Calculated properties

## cubic ThRa6O8 (Fm-3m, #225)
r²SCAN shifted to the HSE06 gap results
n(0): 1.88
optical permittivity ε_opt: 3.55
real refractive index (589 nm): 1.92
Abbe coefficient: 31
direct absorption onset at α = 1 μm⁻¹: 4.13 eV
calculated absorption onset relative to the band gap: 0.56 eV

## triclinic AuSm3O6 (P-1, #2)
r²SCAN shifted to the HSE06 gap results
n(0): 2.12
optical permittivity ε_opt: 4.47
real refractive index (589 nm): 2.17
static electronic birefringence: 0.256
birefringence value (Δn) at λ = 589 nm: 0.302
Abbe coefficient: 25

## Na2Bi(CO3)(PO4) (P21/m)
r²SCAN shifted to the HSE06 gap results
n(0): 1.70
optical permittivity ε_opt: 2.89
real refractive index (589 nm): 1.73
static electronic birefringence: 0.067
birefringence value (Δn) at λ = 589 nm: 0.070
Abbe coefficient: 34

## triclinic C4H16Br3CeO4 (P-1, #2)
r²SCAN+rVV10 shifted to the HSE06 gap results
n(0): 1.54
optical permittivity ε_opt: 2.39
real refractive index (589 nm): 1.56
static electronic birefringence: 0.051
birefringence value (Δn) at λ = 589 nm: 0.053
Abbe coefficient: 72

## In2Te3 (Cc)
r²SCAN+rVV10 shifted to the HSE06 gap results
n(0): 2.97
optical permittivity ε_opt: 8.83
real refractive index (589 nm): 3.59
static electronic birefringence: 0.114
birefringence value (Δn) at λ = 589 nm: 0.246
direct absorption onset at α = 1 μm⁻¹: 1.42 eV

## triclinic C32H30Si2 (P-1, #2)
r²SCAN+rVV10 shifted to the HSE06 gap results
n(0): 2.12
optical permittivity ε_opt: 4.49
real refractive index (589 nm): 2.04
static electronic birefringence: 0.831
birefringence value (Δn) at λ = 589 nm: 1.062
direct absorption onset at α = 1 μm⁻¹: 1.01 eV

## tetragonal Cu2Ag2O3 (I41/amd, #141)
r²SCAN shifted to the HSE06 gap results
n(0): 2.56
optical permittivity ε_opt: 6.56
real refractive index (589 nm): 2.88
static electronic birefringence: 0.067
birefringence value (Δn) at λ = 589 nm: 0.050
direct absorption onset at α = 1 μm⁻¹: 2.45 eV

## tetragonal MgCu2GeSe4 (I-42m, #121)
r²SCAN shifted to the HSE06 gap results
n(0): 2.84
optical permittivity ε_opt: 8.09
real refractive index (589 nm): 3.35
static electronic birefringence: 0.170
birefringence value (Δn) at λ = 589 nm: 0.214
direct absorption onset at α = 1 μm⁻¹: 1.25 eV

## trigonal VRbSbI6 (P312, #149)
r²SCAN+U+rVV10 shifted to the HSE06 gap results
n(0): 2.22
optical permittivity ε_opt: 4.94
real refractive index (589 nm): 2.42
static electronic birefringence: 0.097
birefringence value (Δn) at λ = 589 nm: 0.146
Abbe coefficient: 6.8

## KNi(SO4)2 (P-3)
r²SCAN+U shifted to the HSE06 gap results
n(0): 2.35
optical permittivity ε_opt: 5.55
static electronic birefringence: 0.958
birefringence value (Δn) at λ = 589 nm: 1.355
direct absorption onset at α = 1 μm⁻¹: 1.24 eV
calculated absorption onset relative to the band gap: 0.09 eV

## monoclinic K4HI2Cl (P2/m, #10)
r²SCAN+rVV10 shifted to the HSE06 gap results
n(0): 1.67
optical permittivity ε_opt: 2.77
real refractive index (589 nm): 1.70
static electronic birefringence: 0.013
birefringence value (Δn) at λ = 589 nm: 0.015
Abbe coefficient: 27

## rhombohedral strontium hafnate (SrHfO3) (R-3c, #167)
r²SCAN shifted to the HSE06 gap results
n(0): 1.95
optical permittivity ε_opt: 3.81
real refractive index (589 nm): 1.98
static electronic birefringence: 0.023
birefringence value (Δn) at λ = 589 nm: 0.024
Abbe coefficient: 45

## C13H12Cl2O6Zn (P-1)
r²SCAN+rVV10 shifted to the HSE06 gap results
n(0): 1.76
optical permittivity ε_opt: 3.10
real refractive index (589 nm): 1.82
static electronic birefringence: 0.256
birefringence value (Δn) at λ = 589 nm: 0.318
Abbe coefficient: 16

## orthorhombic InBa2AsTe5 (Cmc21, #36)
r²SCAN shifted to the HSE06 gap + SOC results
n(0): 3.22
optical permittivity ε_opt: 10.4
real refractive index (589 nm): 3.95
static electronic birefringence: 0.597
birefringence value (Δn) at λ = 589 nm: 1.125
direct absorption onset at α = 1 μm⁻¹: 1.47 eV

## tetragonal PdBa4P2 (I-42d, #122)
r²SCAN+rVV10 shifted to the HSE06 gap results
n(0): 3.34
optical permittivity ε_opt: 11.1
real refractive index (589 nm): 4.03
static electronic birefringence: 0.564
birefringence value (Δn) at λ = 589 nm: 0.624
direct absorption onset at α = 1 μm⁻¹: 0.99 eV

## triclinic SnMgGe2Cl8 (P-1, #2)
r²SCAN+rVV10 shifted to the HSE06 gap results
n(0): 2.03
optical permittivity ε_opt: 4.12
real refractive index (589 nm): 2.11
static electronic birefringence: 0.046
birefringence value (Δn) at λ = 589 nm: 0.045
Abbe coefficient: 17

## tetragonal RuAg2F6 (P42/mnm, #136)
r²SCAN shifted to the HSE06 gap results
n(0): 1.77
optical permittivity ε_opt: 3.13
real refractive index (589 nm): 1.84
static electronic birefringence: 0.026
birefringence value (Δn) at λ = 589 nm: 0.044
direct absorption onset at α = 1 μm⁻¹: 3.10 eV

## KCo2RhCl8 (R-3)
r²SCAN+U+rVV10 shifted to the HSE06 gap results
n(0): 1.98
optical permittivity ε_opt: 3.91
real refractive index (589 nm): 2.08
static electronic birefringence: 0.003
birefringence value (Δn) at λ = 589 nm: 0.005
Abbe coefficient: 11

## ScIBr2 (C2/m)
r²SCAN+rVV10 shifted to the HSE06 gap results
n(0): 2.07
optical permittivity ε_opt: 4.29
real refractive index (589 nm): 2.17
static electronic birefringence: 0.099
birefringence value (Δn) at λ = 589 nm: 0.132
Abbe coefficient: 14

## tetragonal AuCa8As5 (I-4, #82)
r²SCAN shifted to the HSE06 gap + SOC results
n(0): 3.20
optical permittivity ε_opt: 10.2
real refractive index (589 nm): 3.85
static electronic birefringence: 0.101
birefringence value (Δn) at λ = 589 nm: 0.040
direct absorption onset at α = 1 μm⁻¹: 1.37 eV

## cubic thallium dodecahydro-closo-dodecaborate (Tl2B12H12) (Fm-3, #202)
r²SCAN shifted to the HSE06 gap results
n(0): 1.87
optical permittivity ε_opt: 3.49
real refractive index (589 nm): 1.91
Abbe coefficient: 30
direct absorption onset at α = 1 μm⁻¹: 5.85 eV
calculated absorption onset relative to the band gap: 0.52 eV

## monoclinic C12H11ClN2O8 (C2/c, #15)
r²SCAN+rVV10 shifted to the HSE06 gap results
n(0): 1.69
optical permittivity ε_opt: 2.87
real refractive index (589 nm): 1.72
static electronic birefringence: 0.299
birefringence value (Δn) at λ = 589 nm: 0.326
Abbe coefficient: 32

## monoclinic Ag3PF6Cl2 (C2/m, #12)
r²SCAN shifted to the HSE06 gap results
n(0): 1.69
optical permittivity ε_opt: 2.86
real refractive index (589 nm): 1.72
static electronic birefringence: 0.075
birefringence value (Δn) at λ = 589 nm: 0.082
Abbe coefficient: 40

## monoclinic C16H18O4 (P21/c, #14)
r²SCAN+rVV10 shifted to the HSE06 gap results
n(0): 1.73
optical permittivity ε_opt: 3.01
real refractive index (589 nm): 1.78
static electronic birefringence: 0.224
birefringence value (Δn) at λ = 589 nm: 0.255
Abbe coefficient: 24

## triclinic C12H13N3O5 (P-1, #2)
r²SCAN+rVV10 shifted to the HSE06 gap results
n(0): 1.79
optical permittivity ε_opt: 3.22
real refractive index (589 nm): 1.85
static electronic birefringence: 0.488
birefringence value (Δn) at λ = 589 nm: 0.572
Abbe coefficient: 18

## orthorhombic AlYbPO (Pmc21, #26)
r²SCAN shifted to the HSE06 gap results
n(0): 2.79
optical permittivity ε_opt: 7.78
real refractive index (589 nm): 2.92
static electronic birefringence: 0.248
birefringence value (Δn) at λ = 589 nm: 0.418
direct absorption onset at α = 1 μm⁻¹: 1.60 eV

## monoclinic InRb5Br6 (C2/m, #12)
r²SCAN+rVV10 shifted to the HSE06 gap results
n(0): 1.72
optical permittivity ε_opt: 2.95
real refractive index (589 nm): 1.76
static electronic birefringence: 0.001
birefringence value (Δn) at λ = 589 nm: 0.001
Abbe coefficient: 22

## FrNa2Bi (Pmmn)
r²SCAN+rVV10 shifted to the HSE06 gap results
n(0): 3.09
optical permittivity ε_opt: 9.54
real refractive index (589 nm): 3.69
static electronic birefringence: 0.281
birefringence value (Δn) at λ = 589 nm: 0.591
direct absorption onset at α = 1 μm⁻¹: 0.51 eV

## orthorhombic CuCeSrSe2S (Cmcm, #63)
r²SCAN+rVV10 shifted to the HSE06 gap results
n(0): 2.37
optical permittivity ε_opt: 5.60
real refractive index (589 nm): 2.47
static electronic birefringence: 0.063
birefringence value (Δn) at λ = 589 nm: 0.073
direct absorption onset at α = 1 μm⁻¹: 2.91 eV

## tetragonal VRbCl2F (P4/mmm, #123)
r²SCAN+U shifted to the HSE06 gap results
n(0): 1.69
optical permittivity ε_opt: 2.85
real refractive index (589 nm): 1.71
static electronic birefringence: 0.080
birefringence value (Δn) at λ = 589 nm: 0.087
Abbe coefficient: 48

## SrTaO2N (Pmc21)
r²SCAN shifted to the HSE06 gap results
n(0): 2.36
optical permittivity ε_opt: 5.55
real refractive index (589 nm): 2.50
static electronic birefringence: 0.318
birefringence value (Δn) at λ = 589 nm: 0.474
direct absorption onset at α = 1 μm⁻¹: 2.71 eV

## monoclinic cadmium phosphorus triselenide (Cd2P2Se6) (C2/m, #12)
r²SCAN+rVV10 shifted to the HSE06 gap results
n(0): 2.66
optical permittivity ε_opt: 7.09
real refractive index (589 nm): 2.89
static electronic birefringence: 0.334
birefringence value (Δn) at λ = 589 nm: 0.440
direct absorption onset at α = 1 μm⁻¹: 2.83 eV